Computed values

Ba3Hf2VO9 [C2/m], at 300 K
functional: r2SCAN+U
κL along a in a single 100 nm grain: 4.2 W/(m·K)
lattice contribution to the thermal conductivity along b within one grain of size 100 nm: 3.9 W/(m·K)
c-axis lattice thermal conductivity of a single 100 nm grain: 4.0 W/(m·K)

PdCrSnO6 [P42nm], at 600 K
functional: DFT-r2SCAN
κL along a in a single 100 nm grain: 6.0 W/(m·K)
lattice contribution to the thermal conductivity along b within one grain of size 100 nm: 6.0 W/(m·K)
c-axis lattice thermal conductivity of a single 100 nm grain: 5.5 W/(m·K)

CaTi2O5 [#55], at a temperature of 600 K
functional: DFT-r2SCAN
κL along a in a single 100 nm grain: 1.5 W/(m·K)
lattice contribution to the thermal conductivity along b within one grain of size 100 nm: 2.8 W/(m·K)
c-axis lattice thermal conductivity of a single 100 nm grain: 2.2 W/(m·K)

GaRhO3 [#148], at a temperature of 300 K
functional: DFT-r2SCAN
κL along a in a single 100 nm grain: 10 W/(m·K)
lattice contribution to the thermal conductivity along b within one grain of size 100 nm: 10 W/(m·K)
c-axis lattice thermal conductivity of a single 100 nm grain: 8.9 W/(m·K)

SrZnAsO [P-3m1], at 300 K
functional: DFT-r2SCAN
κL along a in a single 100 nm grain: 5.7 W/(m·K)
lattice contribution to the thermal conductivity along b within one grain of size 100 nm: 5.7 W/(m·K)
c-axis lattice thermal conductivity of a single 100 nm grain: 2.8 W/(m·K)

Sr2ZnUO6 [P21/c], at 300 K
functional: DFT-r2SCAN
κL along a in a single 100 nm grain: 2.2 W/(m·K)
lattice contribution to the thermal conductivity along b within one grain of size 100 nm: 2.0 W/(m·K)
c-axis lattice thermal conductivity of a single 100 nm grain: 2.3 W/(m·K)

SrTeO4 [Pbcn], at 300 K
functional: DFT-r2SCAN
κL along a in a single 100 nm grain: 2.3 W/(m·K)
lattice contribution to the thermal conductivity along b within one grain of size 100 nm: 1.3 W/(m·K)
c-axis lattice thermal conductivity of a single 100 nm grain: 2.9 W/(m·K)

Ba4Mn3ZrO12 [#166], at a temperature of 600 K
functional: r2SCAN+U
κL along a in a single 100 nm grain: 2.3 W/(m·K)
lattice contribution to the thermal conductivity along b within one grain of size 100 nm: 2.3 W/(m·K)
c-axis lattice thermal conductivity of a single 100 nm grain: 2.7 W/(m·K)

ScSbSe3 [#11], at a temperature of 300 K
functional: r2SCAN+rVV10
κL along a in a single 100 nm grain: 2.3 W/(m·K)
lattice contribution to the thermal conductivity along b within one grain of size 100 nm: 4.2 W/(m·K)
c-axis lattice thermal conductivity of a single 100 nm grain: 0.44 W/(m·K)

GaSiSe [#166], at a temperature of 300 K
functional: r2SCAN+rVV10
κL along a in a single 100 nm grain: 16 W/(m·K)
lattice contribution to the thermal conductivity along b within one grain of size 100 nm: 16 W/(m·K)
c-axis lattice thermal conductivity of a single 100 nm grain: 0.82 W/(m·K)

CuAsO4 [#12], at a temperature of 600 K
functional: r2SCAN+rVV10
κL along a in a single 100 nm grain: 3.5 W/(m·K)
lattice contribution to the thermal conductivity along b within one grain of size 100 nm: 32 W/(m·K)
c-axis lattice thermal conductivity of a single 100 nm grain: 10 W/(m·K)

MgZrSe3 [P21/m], at 600 K
functional: r2SCAN+rVV10
κL along a in a single 100 nm grain: 0.69 W/(m·K)
lattice contribution to the thermal conductivity along b within one grain of size 100 nm: 1.5 W/(m·K)
c-axis lattice thermal conductivity of a single 100 nm grain: 0.96 W/(m·K)

BaCo3(P2O7)2 [#14], at a temperature of 300 K
functional: r2SCAN+U
κL along a in a single 100 nm grain: 2.0 W/(m·K)
lattice contribution to the thermal conductivity along b within one grain of size 100 nm: 1.6 W/(m·K)
c-axis lattice thermal conductivity of a single 100 nm grain: 2.0 W/(m·K)

PtSnS4 [C2/m], at 300 K
functional: r2SCAN+rVV10
κL along a in a single 100 nm grain: 1.5 W/(m·K)
lattice contribution to the thermal conductivity along b within one grain of size 100 nm: 20 W/(m·K)
c-axis lattice thermal conductivity of a single 100 nm grain: 16 W/(m·K)

SrAl2C2 [P-3m1], at 600 K
functional: DFT-r2SCAN
κL along a in a single 100 nm grain: 7.6 W/(m·K)
lattice contribution to the thermal conductivity along b within one grain of size 100 nm: 7.6 W/(m·K)
c-axis lattice thermal conductivity of a single 100 nm grain: 3.1 W/(m·K)

melilite-type Ba2MgGe2O7, at a temperature of 600 K
functional: DFT-r2SCAN
κL along a in a single 100 nm grain: 1.4 W/(m·K)
lattice contribution to the thermal conductivity along b within one grain of size 100 nm: 1.4 W/(m·K)
c-axis lattice thermal conductivity of a single 100 nm grain: 1.1 W/(m·K)